First-principles data

[r²SCAN] tetragonal Al3Au4MgSr2 [P-4m2, #115]: mean Bader basin volume (Sr) = 19.1 Å³, mean Bader basin volume (Mg) = 7.0 Å³, mean Bader basin volume (Au) = 35.2 Å³, mean Bader basin volume (Al) = 10.9 Å³
[r²SCAN] trigonal SnRh3Ti2 [P-3m1, #164]: mean Bader basin volume (Ti) = 9.5 Å³, mean Bader basin volume (Rh) = 18.9 Å³, mean Bader basin volume (Sn) = 17.6 Å³
[r²SCAN+rVV10] orthorhombic SbOF3 [Immm, #71]: mean Bader basin volume (Sb) = 8.3 Å³, mean Bader basin volume (O) = 14.1 Å³, mean Bader basin volume (F) = 13.2 Å³
[r²SCAN] orthorhombic Ga6Cu6La [Immm, #71]: mean Bader basin volume (La) = 20.3 Å³, mean Bader basin volume (Cu) = 13.3 Å³, mean Bader basin volume (Ga) = 15.5 Å³
[r²SCAN+rVV10] monoclinic PtSr2Br8 [C2/m, #12]: mean Bader basin volume (Sr) = 20.1 Å³, mean Bader basin volume (Pt) = 16.0 Å³, mean Bader basin volume (Br) = 36.7 Å³
[r²SCAN+rVV10] tetragonal Bi4Y5S [I4/m, #87]: mean Bader basin volume (Y) = 17.1 Å³, mean Bader basin volume (Bi) = 43.4 Å³, mean Bader basin volume (S) = 32.0 Å³
[r²SCAN] Rh4PtGa5 [P4/mmm]: mean Bader basin volume (Rh) = 16.2 Å³, mean Bader basin volume (Pt) = 18.9 Å³, mean Bader basin volume (Ga) = 10.9 Å³
[r²SCAN] tetragonal Al2AgTi [P4/mmm, #123]: mean Bader basin volume (Ti) = 11.8 Å³, mean Bader basin volume (Ag) = 22.4 Å³, mean Bader basin volume (Al) = 14.8 Å³
[r²SCAN] tetragonal Cr8Ga3CuSe16 [P-4m2, #115]: mean Bader basin volume (Cu) = 15.9 Å³, mean Bader basin volume (Ga) = 15.9 Å³, mean Bader basin volume (Cr) = 10.9 Å³, mean Bader basin volume (Se) = 27.5 Å³
[r²SCAN] triclinic Ga2MnTeS3 [P1, #1]: mean Bader basin volume (Mn) = 15.0 Å³, mean Bader basin volume (Ga) = 13.9 Å³, mean Bader basin volume (Te) = 38.9 Å³, mean Bader basin volume (S) = 29.6 Å³
[r²SCAN] rhombohedral Fe2Ge3 [R-3c, #167]: mean Bader basin volume (Fe) = 12.2 Å³, mean Bader basin volume (Ge) = 17.8 Å³
[r²SCAN] tetragonal Ti2Bi2Sr2OF2 [I4/mmm, #139]: mean Bader basin volume (Sr) = 18.0 Å³, mean Bader basin volume (Bi) = 41.4 Å³, mean Bader basin volume (Ti) = 11.3 Å³, mean Bader basin volume (O) = 13.3 Å³, mean Bader basin volume (F) = 14.5 Å³